Calculated properties

Crystal & Symmetry & Method & Result \\
\hline
TiScSbO$_{6}$ & P312 & r2SCAN meta-GGA & unit cell volume 102.8 Å³; number of atoms in the cell 9 \\
TlScS$_{2}$ & R$\bar{3}$m & vdW-DF3-opt1 & volume of the conventional unit cell (hexagonal axes) 269.7 Å³; number of atoms in the cell 12 \\
AlAu$_{2}$Pd$_{2}$ & I4/mmm & AM05 & cell volume V (Z = 2) 152.7 Å³; volume per atom 15.27 Å³ \\
MoTiS$_{2}$Se$_{2}$ & P3m1 & DFT-LDA & volume of the conventional unit cell 110.6 Å³; number of formula units Z 1 \\
ZrTe$_{2}$ & P2$_{1}$/m & r2SCAN meta-GGA & cell volume V 178.5 Å³; number of atoms in the cell 6 \\
ordered In$_{0.5}$Ga$_{0.25}$Al$_{0.25}$Sb & R3m & PET-OMat-S (machine-learned potential) & unit-cell volume (hexagonal axes, 24 atoms) 798.7 Å³ \\
BiCuSeO & P4/nmm & PET-OMAD-S (machine-learned potential) & volume of the unit cell 135.0 Å³; number of formula units Z 2; volume per atom 16.87 Å³ \\
SnZrMg$_{2}$O$_{6}$ & P4/mmm & MACE-MPA-0 (machine-learned potential) & unit cell volume 136.2 Å³; number of formula units Z 1 \\
Al$_{2}$FeO$_{4}$ & Fd$\bar{3}$m & PET-OMATPES (a learned potential that was trained on r2SCAN), at its own relaxed structure and not DFT's & unit cell volume 535.4 Å³; number of atoms in the cell 56 \\
MgCa$_{2}$GeN & P4/mmm & r2SCAN+SOC & cell volume V (5 atoms) 98.62 Å³; volume per atom 19.72 Å³ \\
TiYPO & P4/nmm & DFT (PBEsol) & unit cell volume (8 atoms) 129.4 Å³ \\
MgBaO$_{4}$ & C2 & r2SCAN meta-GGA & cell volume (12 atoms) 161.8 Å³ \\
Ga$_{3}$In$_{2}$As$_{3}$S$_{3}$ & Pmm2 & HSE06 hybrid DFT & unit cell volume 277.3 Å³; number of atoms in the cell 11 \\
Mo2PtPd3 & Pmm2 & PET-OMAD-S (machine-learned potential) & cell volume V (Z = 1) 87.68 Å³ \\
AlZn$_{4}$Hf$_{5}$ & P4/mmm & HSE06 hybrid DFT & volume of the conventional unit cell 181.5 Å³; number of formula units Z 1 \\
Ag2HgGeO4 & Aem2 & DFT (PBEsol) & unit cell volume (32 atoms) 478.3 Å³ \\